[r²SCAN] CdHg₄SeTe₄ (Imm2), (001)-plane biaxial strain: -3%: longest Cd bond length in the first coordination shell = 2.841 Å, relative change in the (001) interplanar spacing = 4.127 %